Simulation summary

HSE06 + spin-orbit coupling run on YPtGe2 (space group No. 71), electron carriers finished: S (600 K, doping 1e+18 cm⁻³) = 8 uV/K, S (600 K, doping 1e+19 cm⁻³) = 8 uV/K, S (600 K, doping 1e+20 cm⁻³) = 8 uV/K, S (600 K, doping 1e+21 cm⁻³) = 6 uV/K
r2SCAN meta-GGA run on Ni2In3 (space group P-3m1), at 300 K (remark: metallic, and in good metals electrons carry most of the heat; the lattice part leaves out scattering by electrons, so may be too high) finished: carrier thermal conductivity at 300 K according to the Wiedemann–Franz law = 100 W/(m·K), κ_ph ∥ a = 2.9 W/(m·K), phonon thermal conductivity along b = 2.9 W/(m·K), lattice thermal conductivity along [001] = 4.2 W/(m·K)
r2SCAN meta-GGA run on Ca4MgRu (space group No. 15) finished: T_N = 174 K, MFA critical temperature T_c = 493 K, Weiss temperature = 439 K, magnon bandwidth = 601 meV, maximum magnon propagation speed = 40 km/s
PET-OMat-S (machine-learned potential) run on Co3Ag6Sn2Bi (space group No. 156) finished: min. optical phonon freq. at Γ (imag. as negative) = 28.73 cm⁻¹
r²SCAN+rVV10 run on C10H13Cl3CoN4 (space group No. 9) finished: calculated direct band gap = 2.07 eV
r²SCAN with HSE06 band edges run on Ba2MgGa2P4 (space group No. 12), O-on-P substitution, 4i site at (0.48, 0, 0.23), under the growth conditions most favorable for the defect finished: defect formation energy at mid-gap = 1.69 eV
HISS run on CoAuCu (space group No. 156), +3% biaxial strain parallel to (11-20) finished: DOS within ~0.2 eV of E_F = 0.245 states/eV per atom, spin polarization P close to the Fermi level = -8.48 %, maximum local spin moment = 1.995 μ_B, total energy per atom referenced to zero strain = 12.80 meV per atom, mean in-plane stress (negative in compression) = 5.240 GPa
r2SCAN meta-GGA run on K9Na3HgBe5F24 (space group No. 146) finished: total magnetic moment per atom = 0.00 μB/atom
r2SCAN meta-GGA run on ScNi9In2 (space group No. 166) finished: magnitude of the In quadrupole coupling constant = 47.1 MHz, highest zero-field quadrupole resonance frequency of the In nuclei = 7.85 MHz
r²SCAN shifted to the HSE06 gap run on Sr2ZnMnO2S2 (space group No. 156) finished: zero-frequency electronic refractive index = 2.06, high-frequency dielectric constant = 4.25, refractive index at a wavelength of 589 nm = 2.13, Δn(λ → ∞) = 0.132, birefringence value (Δn) at λ = 589 nm = 0.164, Abbe number V_d = 20
r2SCAN meta-GGA run on UNi4Al (space group No. 216) finished: average QTAIM charge of U = 1.17 e, average QTAIM charge of Ni = -0.51 e, average QTAIM charge of Al = 0.88 e
r2SCAN meta-GGA run on TaWC (space group No. 156) finished: average QTAIM charge of Ta = 1.30 e, average QTAIM charge of W = 0.54 e, average QTAIM charge of C = -1.83 e